- orthorhombic Mg₄Te₃S (Pmm2): HSE06+D3 volume of the conventional unit cell (8 atoms) 232.4 Å³
- rhombohedral CaPb₂B₆O₁₂ (R-3): HSE volume of the conventional unit cell (hexagonal axes) 791.9 Å³, number of atoms in the cell 63, volume per atom 12.57 Å³
- tetragonal CoZrHf₂ (P4/mmm): r²SCAN unit-cell volume 76.84 Å³, number of atoms in the cell 4, volume per atom 19.21 Å³
- orthorhombic WTiS₅ (Pmn2₁): r2SCAN+rVV10 cell volume (14 atoms) 265.3 Å³, volume per atom 18.95 Å³
- hexagonal SnNaN (P6₃mc): r2SCAN+rVV10 cell volume (6 atoms) 104.3 Å³
- bcc Fe (Im-3m): LDA cell volume V (2 atoms) 20.97 Å³
- AuAlTe2 (I-42d): SOGGA volume of the unit cell (Z = 4) 466.0 Å³, volume per atom 29.13 Å³
- rhombohedral W₃MoSe₁₂ (R-3): GAM unit cell volume (hexagonal axes, 48 atoms) 1135 Å³
- monoclinic Cu₄AgNi (Cm): EAM (force field) (remark: doubtful: it relaxed to a cell whose proportions differ from the given one's by over 8%) conventional cell volume 155.0 Å³, number of atoms in the cell 12
- trigonal Bi₂Y₃Se (P-3m1): r2SCAN+rVV10 conventional cell volume (6 atoms) 171.2 Å³
- tetragonal calcium selenogallate (I422): r²SCAN volume of the unit cell (14 atoms) 355.3 Å³
- rhombohedral MnLa₂NiO₆: HSE unit-cell volume (hexagonal axes) 345.6 Å³, number of formula units Z 3, volume per atom 11.52 Å³